compound	symmetry	functional	remark	result
B-Nb2O5	C2/c	MACE-MPA-0 (machine-learned potential)	-	cell volume V 359.7 Å³; number of formula units Z 4
Al2CoIr2ReTi2	P-4m2	HSE	doubtful	unit-cell volume (Z = 1) 111.2 Å³; volume per atom 13.90 Å³
Sb3Se3O	P63/m	SevenNet-0 (machine-learned potential)	-	unit-cell volume (14 atoms) 372.7 Å³
RuSr4O6	R-3c	r²SCAN	-	unit cell volume (hexagonal axes) 976.1 Å³; number of atoms in the cell 66
ReNbSe2Te2	P3m1	rVV10	-	conventional cell volume 148.0 Å³; number of formula units Z 1; volume per atom 24.66 Å³
AlAu6La2	P-3m1	vdW-DF3-opt2	-	unit cell volume 193.6 Å³; number of atoms in the cell 9
HgTlCl	P4/nmm	r²SCAN	-	volume of the conventional unit cell 181.1 Å³; number of atoms in the cell 6
Ba3InS4Cl	I4/mcm	LAK	-	volume of the unit cell 1055 Å³; number of atoms in the cell 36; volume per atom 29.31 Å³
In7As2Sb5	R3m	r2SCAN+D3(BJ)-ATM	-	unit cell volume (hexagonal axes) 1380 Å³; number of atoms in the cell 42; volume per atom 32.85 Å³
MgCu2SiS2TeSe	Cm	PBEsol+D3(BJ)	-	volume of the unit cell (Z = 2) 325.4 Å³; volume per atom 20.34 Å³
Al2LaMg	P4/mmm	r²SCAN	-	unit cell volume (4 atoms) 94.81 Å³
V2NaScO7	C2	r²SCAN	-	unit-cell volume (22 atoms) 299.7 Å³
Si4C3Ge	Pm	GGA-PBEsol	-	volume of the unit cell (Z = 1) 99.68 Å³
MoCu2O4	Cmc21	r2SCAN+U	-	unit-cell volume 367.1 Å³; number of atoms in the cell 28
CsRu8Si6As2	P4/mmm	r²SCAN	-	unit cell volume 270.8 Å³; number of formula units Z 1; volume per atom 15.93 Å³
Zn6La2Ba	P6/mmm	r²SCAN	-	unit cell volume 217.4 Å³; number of atoms in the cell 9; volume per atom 24.16 Å³
α-Sn4Ir	-	r²SCAN	-	volume of the conventional unit cell 349.9 Å³; number of formula units Z 3
Cu3Ir4	R3	SCAN+rVV10	doubtful: the cell isn't fully relaxed	unit cell volume (hexagonal axes, Z = 3) 267.2 Å³
Eu3S2F4	I4/mmm	GGA-PBE	-	unit cell volume (Z = 2) 314.5 Å³
α-Ti3C2Si	-	LDA	-	unit cell volume 137.6 Å³; number of formula units Z 2
Ba3STe2	I4/mmm	PET-OMat-S (machine-learned potential)	-	unit-cell volume (Z = 2) 492.3 Å³
GaBP2	P3m1	LDA	-	unit cell volume 122.5 Å³; number of atoms in the cell 8
NbHf2TiC4	Pmm2	HSE	-	unit cell volume 91.92 Å³; number of formula units Z 1; volume per atom 11.49 Å³
SnGeS3	P21/c	GGA-PBEsol	-	unit cell volume 477.8 Å³; number of atoms in the cell 20